Computed values

According to r2SCAN meta-GGA, Al5 Co3 Y4 in P-6m2 has a net magnetization of 0.0 μB/atom. At the r2SCAN meta-GGA level, B2 LuMg in Pm-3m shows a net magnetization of 0.0 μB/atom. At the DFT (PBE) level, Fe1 H2 Sc2 in I4/mmm shows a net magnetization of 0.0 μB/atom. At the DFT (PBE) level, Br2 Cu4 Si4 Y5 in P-3m1 shows a net magnetization of 0.0 μB/atom.